Simulation summary

[PBEsol] TaPt4Al5 (space group P4/mmm): volume of the conventional unit cell (Z = 1) = 147.2 Å³
[r²SCAN] cubic Fe2IrSi (space group F-43m): volume of the conventional unit cell (16 atoms) = 194.9 Å³, volume per atom = 12.18 Å³
[r²SCAN+D3(BJ)-ATM] monoclinic MgZn4HgO6 (space group C2): volume of the conventional unit cell (Z = 2) = 249.7 Å³, volume per atom = 10.40 Å³
[rev-vdW-DF2] tetragonal LiSrN (space group P42/mmc): volume of the conventional unit cell = 107.6 Å³, number of atoms in the cell = 6
[HSE06] trigonal InGaTe (space group P3m1): volume of the conventional unit cell (Z = 1) = 84.18 Å³
[PET-MAD-S 1.6 (machine-learned potential)] trigonal Ag2CuIn (space group P3m1): volume of the conventional unit cell (Z = 1) = 69.75 Å³
[PBEsol] Mg6Ga2N (space group Fm-3m): volume of the conventional unit cell = 630.6 Å³, number of atoms in the cell = 36, volume per atom = 17.52 Å³
[r²SCAN+rVV10] tetragonal Ba2MgAu4Sb3 (space group P-4m2): volume of the conventional unit cell (10 atoms) = 256.4 Å³
[PET-OMAD-S (machine-learned potential)] orthorhombic TiSe (space group Pnma): volume of the conventional unit cell (Z = 4) = 134.6 Å³, volume per atom = 16.83 Å³
[SevenNet-0 (machine-learned potential)] Ti3C (space group Immm): volume of the conventional unit cell = 115.2 Å³, number of atoms in the cell = 8
[r²SCAN+rVV10] monoclinic CuNbI6 (space group P2/m): volume of the conventional unit cell (16 atoms) = 572.5 Å³, volume per atom = 35.78 Å³
[PBE] rhombohedral Mg2LaTaO6 (space group R-3): volume of the conventional unit cell (hexagonal axes) = 393.8 Å³, number of formula units Z = 3
[r²SCAN] tetragonal ordered In0.5Ga2.5AsN4 (space group P-42m): volume of the conventional unit cell (16 atoms) = 205.8 Å³
[r²SCAN] hexagonal Pr2RhPt3 (space group P63/mmc): volume of the conventional unit cell (12 atoms) = 234.0 Å³
[PBEsol] cubic Dy4Pt4BiSb3 (space group P-43m): volume of the conventional unit cell (Z = 1) = 283.2 Å³
[r²SCAN+rVV10] rhombohedral ordered ZnSn0.5Ge0.5O3 (space group R3): volume of the conventional unit cell (hexagonal axes, 30 atoms) = 315.3 Å³, volume per atom = 10.51 Å³
[r²SCAN+rVV10] tetragonal Bi2ScO4I (space group P4/mmm): volume of the conventional unit cell (8 atoms) = 137.8 Å³
[r²SCAN+D4] orthorhombic CsErZnSe3 (space group Cmcm): volume of the conventional unit cell (24 atoms) = 709.0 Å³
[r²SCAN+D3(BJ)] Sc2Te3 (space group R-3): volume of the conventional unit cell (hexagonal axes) = 894.0 Å³, number of atoms in the cell = 30
[MACE-MPA-0 (machine-learned potential)] Ba2Hf2ZrO8 (space group C2/m): volume of the conventional unit cell = 440.1 Å³, number of atoms in the cell = 26
[r²SCAN] rhombohedral Mg5ZnSSe5 (space group R3): volume of the conventional unit cell (hexagonal axes, 36 atoms) = 899.6 Å³, volume per atom = 24.99 Å³
[r²SCAN+U] V9O17 (space group P1): volume of the conventional unit cell = 521.6 Å³, number of formula units Z = 2
[optB88-vdW] L12 ScAl3 (space group Pm-3m): volume of the conventional unit cell (Z = 1) = 69.04 Å³
[r²SCAN] monoclinic MgTa4O11 (space group C2): volume of the conventional unit cell = 750.7 Å³, number of atoms in the cell = 64
[PBE] trigonal Sc2NF2 (space group P-3m1): volume of the conventional unit cell = 67.90 Å³, number of atoms in the cell = 5
[PBE] tetragonal CsIn2VS4 (space group I-42m): volume of the conventional unit cell (Z = 2) = 481.1 Å³
[EAM (force field)] Pt2AuPd5 (space group I4/mmm): volume of the conventional unit cell = 238.6 Å³, number of atoms in the cell = 16, volume per atom = 14.91 Å³
[r²SCAN] cubic RhAsTe (space group P213): volume of the conventional unit cell = 238.8 Å³, number of formula units Z = 4, volume per atom = 19.90 Å³
[PBEsol] Mn3Fe6Si2Ge (space group Immm): volume of the conventional unit cell = 256.6 Å³, number of formula units Z = 2
[PBEsol] trigonal NbMoCN (space group P3m1): volume of the conventional unit cell (Z = 1) = 42.00 Å³
[PET-OMAD-S (machine-learned potential)] rhombohedral KNbO3: volume of the conventional unit cell (hexagonal axes) = 193.0 Å³, number of formula units Z = 3
[OFR2] Sn2Si5C (space group Cmm2): volume of the conventional unit cell = 323.6 Å³, number of formula units Z = 2